DFT results

cubic cesium calcium bromide, n-type conduction / r2SCAN+SOC / 900 K Seebeck coefficient when doped to 1e+18 carriers per cubic centimeter -730 uV/K / 900 K Seebeck coefficient when doped to 1e+19 carriers per cubic centimeter -532 uV/K / 900 K Seebeck coefficient when doped to 1e+20 carriers per cubic centimeter -336 uV/K / 900 K Seebeck coefficient when doped to 1e+21 carriers per cubic centimeter -153 uV/K
BaLaAuO3 (barium lanthanum gold oxide) [Cmcm, #63], p-type carriers / r2SCAN+SOC / 900 K Seebeck coefficient when doped to 1e+18 carriers per cubic centimeter 800 uV/K / 900 K Seebeck coefficient when doped to 1e+19 carriers per cubic centimeter 602 uV/K / 900 K Seebeck coefficient when doped to 1e+20 carriers per cubic centimeter 404 uV/K / 900 K Seebeck coefficient when doped to 1e+21 carriers per cubic centimeter 206 uV/K
Ba3(BO3)P [P6_3/mmc, #194], p-type carriers / r2SCAN+SOC / 900 K Seebeck coefficient when doped to 1e+18 carriers per cubic centimeter 714 uV/K / 900 K Seebeck coefficient when doped to 1e+19 carriers per cubic centimeter 516 uV/K / 900 K Seebeck coefficient when doped to 1e+20 carriers per cubic centimeter 316 uV/K
La4PdO7 (lanthanum palladium oxide) [C2/m, #12], n-type conduction / r2SCAN+SOC (remark: The undoped crystal's own electrons and holes change the coefficient by 10 μV/K or more up to 10¹⁸ per cm³ at 600 K and up to 10¹⁹ at 900 K, and the second set's often at heavier doping and lower temperature too. Those values hang on the gap, and on giving electrons and holes the same relaxation time. r2SCAN usually makes a gap too narrow. HSE06 gives these bands a gap of 2.17 eV) / 900 K Seebeck coefficient when doped to 1e+18 carriers per cubic centimeter -348 uV/K / 900 K Seebeck coefficient when doped to 1e+19 carriers per cubic centimeter -401 uV/K / 900 K Seebeck coefficient when doped to 1e+20 carriers per cubic centimeter -266 uV/K / 900 K Seebeck coefficient when doped to 1e+21 carriers per cubic centimeter -80 uV/K
CuRhS2 (copper rhodium sulfide) [R-3m, #166], n-type conduction / HSE06+SOC / 900 K Seebeck coefficient when doped to 1e+18 carriers per cubic centimeter -680 uV/K / 900 K Seebeck coefficient when doped to 1e+19 carriers per cubic centimeter -482 uV/K / 900 K Seebeck coefficient when doped to 1e+20 carriers per cubic centimeter -289 uV/K / 900 K Seebeck coefficient when doped to 1e+21 carriers per cubic centimeter -132 uV/K
BiSc3S6 (bismuth scandium sulfide) [P2_1/m, #11], n-type conduction / r2SCAN+SOC / 900 K Seebeck coefficient when doped to 1e+18 carriers per cubic centimeter -708 uV/K / 900 K Seebeck coefficient when doped to 1e+19 carriers per cubic centimeter -511 uV/K / 900 K Seebeck coefficient when doped to 1e+20 carriers per cubic centimeter -314 uV/K / 900 K Seebeck coefficient when doped to 1e+21 carriers per cubic centimeter -126 uV/K
BaNbO3 (barium niobium oxide) [P6_3/mmc, #194], p-type carriers / HSE06+SOC / 900 K Seebeck coefficient when doped to 1e+18 carriers per cubic centimeter 315 uV/K / 900 K Seebeck coefficient when doped to 1e+19 carriers per cubic centimeter 470 uV/K / 900 K Seebeck coefficient when doped to 1e+20 carriers per cubic centimeter 288 uV/K / 900 K Seebeck coefficient when doped to 1e+21 carriers per cubic centimeter 109 uV/K
AgBiSCl2 [Cmcm, #63], p-type carriers / HSE06+SOC / 900 K Seebeck coefficient when doped to 1e+18 carriers per cubic centimeter 746 uV/K / 900 K Seebeck coefficient when doped to 1e+19 carriers per cubic centimeter 548 uV/K / 900 K Seebeck coefficient when doped to 1e+20 carriers per cubic centimeter 352 uV/K / 900 K Seebeck coefficient when doped to 1e+21 carriers per cubic centimeter 169 uV/K
Zr3GeO8 [I-42m, #121], p-type carriers / r2SCAN+SOC / 900 K Seebeck coefficient when doped to 1e+18 carriers per cubic centimeter 855 uV/K / 900 K Seebeck coefficient when doped to 1e+19 carriers per cubic centimeter 657 uV/K / 900 K Seebeck coefficient when doped to 1e+20 carriers per cubic centimeter 459 uV/K / 900 K Seebeck coefficient when doped to 1e+21 carriers per cubic centimeter 262 uV/K
fluorite-type strontium fluoride, n-type conduction / HSE06+SOC / 900 K Seebeck coefficient when doped to 1e+18 carriers per cubic centimeter -552 uV/K / 900 K Seebeck coefficient when doped to 1e+19 carriers per cubic centimeter -355 uV/K / 900 K Seebeck coefficient when doped to 1e+20 carriers per cubic centimeter -170 uV/K
barium metasilicate (BaSiO3) [C2/c, #15], p-type carriers / r2SCAN+SOC (remark: The holes are so heavy that they may hop rather than move in bands, which the calculation assumes) / 900 K Seebeck coefficient when doped to 1e+18 carriers per cubic centimeter 837 uV/K / 900 K Seebeck coefficient when doped to 1e+19 carriers per cubic centimeter 639 uV/K / 900 K Seebeck coefficient when doped to 1e+20 carriers per cubic centimeter 440 uV/K / 900 K Seebeck coefficient when doped to 1e+21 carriers per cubic centimeter 245 uV/K
intermetallic SrMg5Bi4 [P-3m1, #164], p-type carriers / r2SCAN+SOC (remark: The undoped crystal's own electrons and holes change the coefficient by 10 μV/K or more up to 10¹⁹ per cm³ at 300 K, up to 10²⁰ at 600 K and up to 10²⁰ at 900 K, and the second set's often at heavier doping and lower temperature too. Those values, of which some even have their sign reversed, hang on the gap, and on giving electrons and holes the same relaxation time. r2SCAN usually makes a gap too narrow. HSE06 gives these bands no gap) / 900 K Seebeck coefficient when doped to 1e+18 carriers per cubic centimeter -80 uV/K / 900 K Seebeck coefficient when doped to 1e+19 carriers per cubic centimeter -63 uV/K / 900 K Seebeck coefficient when doped to 1e+20 carriers per cubic centimeter 80 uV/K